First-principles data

With r2SCAN+rVV10, we obtain for ordered Hg0.5Cd0.5S [P-4m2] a unit cell volume (4 atoms) of 101.1 Å³. With r²SCAN, we obtain for Mg5STe4 [I-4m2] a unit cell volume (20 atoms) of 623.9 Å³ and a volume per atom of 31.20 Å³. Calculations on Cr2CO [R-3m] with LDA (remark: not the ground state) yield a unit cell volume (hexagonal axes, 12 atoms) of 101.4 Å³. Calculations on CoFe [C2/m] with EAM (force field) yield a unit cell volume of 181.7 Å³ and a number of atoms in the cell of 16. With PBE+rVV10L, we obtain for SbSe [P6_3/mmc] a unit cell volume (4 atoms) of 101.9 Å³. With GGA-PBEsol, we obtain for Hf3Co4Zn [R-3m] a unit cell volume (hexagonal axes, Z = 3) of 339.8 Å³. Calculations on Sc5Re2O12 [C2/m] with PBE0 yield a unit cell volume (38 atoms) of 429.4 Å³. With GGA-PBEsol, we obtain for In4Al2PSb5 [P3m1] a unit cell volume (Z = 1) of 373.3 Å³ and a volume per atom of 31.11 Å³. Calculations on KNdTi2O6 [P4/mmm] with r²SCAN yield a unit cell volume of 151.8 Å³, a number of formula units Z of 1 and a volume per atom of 15.18 Å³. Calculations on BaLaRh2Ge2 [P4mm] with PET-OMAD-S (machine-learned potential) yield a unit cell volume of 146.1 Å³, a number of formula units Z of 1 and a volume per atom of 24.35 Å³. With r²SCAN, we obtain for GaBAsSb [Pmm2] a unit cell volume of 82.22 Å³, a number of atoms in the cell of 4 and a volume per atom of 20.56 Å³. Calculations on Cu2Au5Ga2 [C2/m] with r²SCAN yield a unit cell volume (18 atoms) of 292.9 Å³. With optB88-vdW, we obtain for Ag2ZnIn2S5 [P3m1] a unit cell volume of 515.6 Å³, a number of atoms in the cell of 20 and a volume per atom of 25.78 Å³. With r2SCAN+D4, we obtain for WTe2S2O15 [P-1] a unit cell volume (Z = 2) of 501.2 Å³ and a volume per atom of 12.53 Å³. With r²SCAN, we obtain for TiGeO4 [P-421m] a unit cell volume of 118.9 Å³ and a number of formula units Z of 2. With AM05, we obtain for matlockite-type PbBrF a unit cell volume (Z = 2) of 134.8 Å³ and a volume per atom of 22.47 Å³.